First-principles data

Mg₃MnSe₄ in Pmn2₁; r²SCAN+rVV10; C_V,m at 50 K: 60.8 J/(mol K); C_V,m at 100 K: 117.6 J/(mol K); C_V,m at 200 K: 168.8 J/(mol K); C_V,m at 298 K: 184.8 J/(mol K); C_V,m at 600 K: 196.0 J/(mol K); C_V,m at 1000 K: 198.4 J/(mol K)
Y11Pt4Zn9 in Cmmm; r2SCAN meta-GGA; distance to the convex hull: 48 meV per atom; crystal binding energy relative to isolated atoms: 4.08 eV atom⁻¹; DOS(E_F): 0.67 per eV per atom; bare linear specific-heat coefficient γ_b: 37.9 mJ/(mol K²); ρ: 7.38 g/cm3; heat of formation with spin-orbit effects included: -0.679 eV atom⁻¹
Ti₄S₅Se₂Te in P3m1; PBEsol+DMFT; Sommerfeld coefficient: 9.80 mJ/(mol K²)
TiVSi in I4/mmm; r2SCAN meta-GGA; distance to the convex hull: 9 meV per atom; crystal binding energy relative to isolated atoms: 5.38 eV atom⁻¹; DOS(E_F): 0.50 per eV per atom; bare linear specific-heat coefficient γ_b: 3.51 mJ/(mol K²); ρ: 4.88 g/cm3